Calculated properties

| crystal | space group | case | experiment | theory | remark | result |
|---|---|---|---|---|---|---|
| LiBeAs | P63mc | - | - | PBEsol | - | ΘD (elastic) 564.6 K |
| NaCrU2O8 | Cmmm, #65 | - | - | r2SCAN+U | - | first-neighbor distance r(U–O) 1.96 Å; first-neighbor distance r(Cr–O) 2.01 Å; first-neighbor distance r(Na–O) 2.17 Å |
| WHg7As16 | P1, #1 | - | - | r²SCAN | the magnetic order is undecided | net magnetization 0.05 μB per atom |
| Cd2PbO4 | Pbam, #55 | - | - | r²SCAN | - | bulk modulus 137 GPa |
| InSbS3(001) [Pnma]/Ta2O5(100) [C2/c] interface | - | - | - | r2SCAN+rVV10 | - | work of separation W_sep 0.39 J m-2; closest atomic contact across the interface 2.69 Å; interface dipole potential step ΔV -0.39 eV |
| Li2PdH3 | Immm, #71 | - | - | r²SCAN | - | crystallographic density Dx 3.74 g/cm³; E_compound − E_competing phases 16 meV atom⁻¹; cohesive energy 2.78 eV/atom; density of states at the Fermi energy 0.12 per eV per atom |
| CsLi2Ca2Br7 | I4/mmm, #139 | - | - | HSE06 | - | computed E_gap 5.80 eV |
| In2TeSe4 | P-1, #2 | - | - | r2SCAN+rVV10 | - | crystallographic density Dx 5.80 g/cm³; cohesive energy 3.09 eV/atom |
| La2Ni3ZnAs4 | P-4m2 | - | - | r²SCAN | - | color coordinate L* 75; CIE a* -1; colour coordinate b* 2; chroma in the CIE L*a*b* colour space 3 |
| chalcopyrite CuBSe2 | - | +1.5% biaxial strain in (001), no Poisson relaxation | - | TASK | - | computed lowest direct band-gap energy E_dir 2.137 eV |
| diamond-cubic germanium | Fd-3m, #227 | - | a = 5.658 Å (diamond cubic, high purity) | LAK | - | length of lattice vector a 5.789 Å |
| LiGeSe2 | P-1, #2 | - | - | r2SCAN shifted to the HSE06 gap | - | static index of refraction (electronic only) 2.50; high-frequency relative permittivity 6.24; n at 589 nm 2.75; static electronic birefringence 0.160; Δn(589 nm) 0.125; direct optical absorption onset E_onset at 1 μm⁻¹ 2.38 eV |
| RbNaPtP2 | Cmcm | - | - | r²SCAN | - | principal EFG component Vzz at the Rb site -3.11 ×10²¹ V/m²; electric field gradient asymmetry η at the rubidium nucleus 0.58; magnitude of e²qQ/h at the Rb site 10.0 MHz; highest NQR transition frequency for Rb 5.29 MHz; principal EFG component Vzz at the Na site -0.97 ×10²¹ V/m²; electric field gradient asymmetry η at the sodium nucleus 0.32 |
| BaPr2Sc2O7 | P4_2/mnm, #136 | vacant Ba site, under the most favorable growth conditions for the defect | - | r2SCAN with HSE06 band edges | further charges may be stable | formation energy at the VBM for charge state +2 4.56 eV; formation energy at the VBM for charge state -1 4.71 eV; formation energy at the VBM for charge state -2 5.77 eV |
| Cu8P | I4/mmm | - | - | r²SCAN | - | C11 241 GPa; C12 93.5 GPa; C13 139 GPa; C33 201 GPa; C44 73.3 GPa; C66 22.9 GPa |
| ScAuGe | F-43m, #216 | - | - | SCAN | - | net magnetization 0.00 μB per atom |